First-principles data

PON (#9); r²SCAN; unit cell volume: 423.4 Å³; number of formula units Z: 12; volume per atom: 11.76 Å³
W3ReO12 (#8); LDA (remark: doubtful); cell volume: 429.1 Å³; number of atoms in the cell: 32
TaWGe4 (P4/mmm); r²SCAN; unit cell volume: 93.25 Å³; number of atoms in the cell: 6
Cu3Bi (#225); PBEsol; volume of the unit cell (16 atoms): 250.0 Å³
TiGe (#71); HSE06; volume of the unit cell: 281.8 Å³; number of atoms in the cell: 16
HfZrS3Te (#156); r²SCAN+rVV10; conventional cell volume: 148.7 Å³; number of atoms in the cell: 6; volume per atom: 24.79 Å³
paraelectric hexagonal YMnO3 (P63/mmc); r²SCAN+U; unit cell volume (Z = 2): 125.0 Å³
MgV2O6 (#12); r²SCAN; unit-cell volume: 232.9 Å³; number of atoms in the cell: 18; volume per atom: 12.94 Å³
Ga2CrVO6 (R3); r²SCAN+U; unit cell volume (hexagonal axes, 30 atoms): 295.8 Å³
LaAg2Zn (R-3m); PBEsol; cell volume (hexagonal axes): 261.5 Å³; number of formula units Z: 3; volume per atom: 21.79 Å³
CdSb2PbO6 (R3); MACE-MPA-0 (machine-learned potential); unit-cell volume (hexagonal axes, 30 atoms): 518.8 Å³; volume per atom: 17.29 Å³
PtCu3 (#221); SevenNet-l3i5 (machine-learned potential); unit-cell volume (Z = 1): 51.64 Å³
Al3Ti4Ta2NbO20 (#8); r²SCAN; unit-cell volume (60 atoms): 621.0 Å³
HgGeSb2 (R-3m); PBEsol; cell volume (hexagonal axes, 12 atoms): 296.3 Å³
Cd4HgS2Te2Se (#8); PET-OMAD-S (machine-learned potential); unit cell volume: 580.1 Å³; number of formula units Z: 2; volume per atom: 29.01 Å³
Y3GeTaCl5 (P21/m); r²SCAN+rVV10; volume of the unit cell: 475.8 Å³; number of formula units Z: 2
KLi2Gd2As3 (#187); r²SCAN; unit-cell volume: 192.7 Å³; number of formula units Z: 1
AuCu2Sn3 (Cm); PBE; unit cell volume (Z = 4): 501.6 Å³
Cs3RbS2 (#115); PBEsol; conventional cell volume: 249.6 Å³; number of formula units Z: 1; volume per atom: 41.60 Å³
orthorhombic LaYO3 (Pnma); HSE06; conventional cell volume: 303.6 Å³; number of formula units Z: 4
TiZrVSe6 (#146); rVV10; unit-cell volume (hexagonal axes, 27 atoms): 622.5 Å³
Rh2Co4AlGa5 (#139); SevenNet-l3i5 (machine-learned potential); volume of the conventional unit cell (24 atoms): 303.7 Å³
InGaAl5PAs6 (#8); PET-OMAD-S (machine-learned potential); volume of the unit cell: 648.3 Å³; number of formula units Z: 2; volume per atom: 23.15 Å³
B2 RuTa; r²SCAN; cell volume: 31.58 Å³; number of formula units Z: 1